{"formula": "molybdenum(IV) chloride", "sg": "P2/m", "xc": "r2SCAN+rVV10", "cell volume V [Å³]": 119.9, "number of formula units Z": 1}
{"formula": "scheelite-type CaZnF4", "xc": "r²SCAN", "cell volume V (Z = 4) [Å³]": 303.6}